Crystal	Space group	Case	Method	Remark	Result	expt.
tetragonal rubidium lithium copper fluoride Rb4LiCu3F12	I4/mmm, No. 139	-	DFT-r2SCAN	-	main component V_zz of the EFG tensor at Rb -0.64 ×10²¹ V/m²; electric field gradient asymmetry η at the rubidium nucleus 0.31; absolute value of eQV_zz/h at the rubidium nucleus 2.05 MHz; highest nuclear quadrupole resonance frequency of rubidium 1.04 MHz; main component V_zz of the EFG tensor at Li -0.11 ×10²¹ V/m²; electric field gradient asymmetry η at the lithium nucleus 0.00	-
monoclinic C2H3Cl3	P2_1/c, No. 14	-	r²SCAN+rVV10	-	⟨V_Bader⟩(C) 7.7 Å3; ⟨V_Bader⟩(H) 5.7 Å3; ⟨V_Bader⟩(Cl) 28.8 Å3	-
monoclinic S2Se	C2, No. 5	valence-band holes	r²SCAN + spin-orbit coupling	-	S (300 K, doping 1e+18 cm⁻³) 549 μV/K; S (300 K, doping 1e+19 cm⁻³) 352 μV/K; S (300 K, doping 1e+20 cm⁻³) 165 μV/K; S (300 K, doping 1e+21 cm⁻³) 54 μV/K	-
monoclinic Au2BaO16S4	C2/m, No. 12	valence-band holes	HSE06 + spin-orbit coupling	The holes are so heavy that they may hop rather than move in bands, which the calculation assumes	S (300 K, doping 1e+18 cm⁻³) 768 μV/K; S (300 K, doping 1e+19 cm⁻³) 569 μV/K; S (300 K, doping 1e+20 cm⁻³) 370 μV/K; S (300 K, doping 1e+21 cm⁻³) 161 μV/K	-
Ni(111) on Zr-ended SrZrO3(101) (orthorhombic perovskite structure)	-	-	r²SCAN+rVV10 with HSE06 band edges	-	electron injection barrier 2.37 eV	-
monoclinic praseodymium gallium oxide Pr4Ga2O9	P2_1/c, No. 14	-	DFT-r2SCAN	-	hole effective mass along the a axis 8.4 m₀; hole effective mass along [010] 11 m₀; out-of-plane hole effective mass (⊥ ab) 14 m₀	-
orthorhombic AmCdCsPo3	Cmcm, No. 63	-	r²SCAN+rVV10	-	density of states at the Fermi level 0.43 per eV per atom	-
monoclinic SSeSi	C2/m, No. 12	P_Si, growth conditions most conducive to defect formation	r²SCAN+rVV10 with HSE06 band edges	-	formation energy (charge +1, Fermi level at VBM) -0.36 eV; formation energy (charge 0, Fermi level at VBM) 1.16 eV; formation energy (charge -1, Fermi level at VBM) 3.15 eV	-
rhombohedral sodium hafnium chloride Na2HfCl6	R-3, No. 148	-	r²SCAN+rVV10	-	conduction-band effective mass 5.30 m₀	-
tetragonal BeCa3N2O	P4/mmm, No. 123	-	SCAN	-	calculated lowest direct band-gap energy E_dir 1.765 eV	-
orthorhombic BMgO4V	Cmcm, No. 63	-	r²SCAN+U	-	bulk modulus 211 GPa	-
InGa3As4	P-43m	Tb on In's site, in the growth that favours it most	r²SCAN+rVV10 with HSE06 band edges	-	formation energy (charge +1, Fermi level at VBM) 2.94 eV; formation energy (charge 0, Fermi level at VBM) 2.40 eV	-
tetragonal sodium bismuth gold oxide Na2Bi5AuO11	P4/mbm, No. 127	-	DFT-HSE06	-	calculated direct gap E_g^dir 2.63 eV; calculated E_gap with SO coupling 1.74 eV; calculated direct band gap with SOC 2.38 eV	-
Bi0.733Sb1.267Te3	R-3m	random alloy	DFT-HSE06	-	calculated bandgap energy 0.56 eV	-
amorphous Fe66Co22B12	-	-	DFT-r2SCAN	a learned potential made the glass; some cells are partly ordered	material density 7.73 g/cm3	-
orthorhombic Au5Zn4 intermetallic	Immm, No. 71	-	DFT-r2SCAN	-	plasma frequency ω_p 7.76 eV; r.m.s. Fermi speed 12.2 ×10⁵ m/s; ρ_0λ product 10.3 ×10⁻¹⁶ Ω m²; ω_p,min 7.42 eV; Drude plasma energy (maximum over directions) 8.09 eV; figure of merit ρλ along the optimal transport axis 9.44 ×10⁻¹⁶ Ω m²	-
alpha-SrSiO3	C2/c	-	r²SCAN+D4	-	calculated direct gap E_g^dir 5.41 eV	-
triclinic C28H24N2O4S2	P-1, No. 2	-	r²SCAN+rVV10	-	atomic volume 9.9 Å³ per atom	-
monolayer α-In2Se3 (octahedral In down) on a ZrTe2 electrode	-	-	r²SCAN+rVV10 with HSE06 band edges	this method failed a lab check: a barrier's change between two contacts, against spectra	electron injection barrier -0.105 eV; hole injection barrier 1.64 eV	-
AgScSi2O6	C2/c	-	r²SCAN shifted to the HSE06 gap	-	RI (long-wavelength limit) 1.78; electronic dielectric constant 3.17; optical constant n at 589 nm 1.80; static electronic birefringence 0.030; optical anisotropy Δn (589 nm) 0.032; constringence 53	-
tetragonal CaNi2Al2 intermetallic	P4/nmm, No. 129	-	DFT-r2SCAN	-	R(450 nm) 56 %; R(550 nm) 65 %; R(633 nm) 65 %; R(650 nm) 64 %	-
CaScGa2	P4/mmm	-	DFT-r2SCAN	-	resistivity–mean free path product along the worst axis 17.5 ×10⁻¹⁶ Ω m²	-
hexagonal sodium oxide Na2O2	P-62m, No. 189	-	DFT-r2SCAN	-	modulus of rigidity (G) 35.1 GPa; E-modulus 87.4 GPa; negative ratio of transverse to axial strain 0.25; D_calc 2.67 g/cm3; bulk modulus 57.4 GPa; universal anisotropy factor A_U 0.08	density = 2.61 g/cm³
monoclinic Ag2BaS2Se2Sn	C2, No. 5	at T = 300 K	r²SCAN+rVV10	-	frequency below which phonons contribute 50% of κ_L 25 cm-1; frequency below which phonons contribute 90% of κ_L 101 cm-1	-
CaPd6Bi	P4/mmm	interstitial B	revTPSS	in a cell of 16 atoms	B binding energy (one added atom) 1.37 eV; volume occupied by a single inserted B atom 8.3 Å3	-
CoNiCu8	P2/m	-	DFT-PBEsol	-	lowest optical phonon frequency at Γ (imaginary shown as negative) 71.80 cm-1	-
trigonal Ti3O(0001)/rhombohedral InSe(0001)	-	-	r²SCAN+rVV10	this method failed a lab check: work of separation	ideal work of separation 2.39 J/m2	-
orthorhombic BCrO4Pb	Pnma, No. 62	at T = 600 K	r²SCAN+U	-	median speed of heat-carrying phonons along the lowest-κ direction 1.5 km s⁻¹; median heat-carrier lifetime in the least thermally conductive direction 13 ps	-
trigonal bismuth ruthenium oxide BiRu2O6	P-31m, No. 162	-	r²SCAN shifted to the HSE06 gap	-	calculated absorption onset relative to the band gap 0.05 eV; threshold energy for direct absorption of 10 per micrometer 0.76 eV; α_dir(589 nm) 33 per μm; theoretical maximum power conversion efficiency of a 0.5 μm thick solar cell from direct absorption 20.4 %	-
triclinic lithium zirconium fluoride Li3Zr4F19	P-1, No. 2	-	DFT-r2SCAN	-	calculated direct gap E_g^dir 6.59 eV	-
orthorhombic LaInO3	Pnma	at 600 K	DFT-r2SCAN	-	size of cubic forces relative to harmonic forces in per cent for classical thermal motion 24; four-phonon percentage of the total scattering rate of heat-carrying phonons 20; percent of lattice heat conduction due to interband phonon tunneling 29	-
orthorhombic Y2IrPdAl4 intermetallic	Amm2, No. 38	-	DFT-r2SCAN	-	interband ε_2 at 3 eV 12; interband ε_2 at 5 eV 8.2	-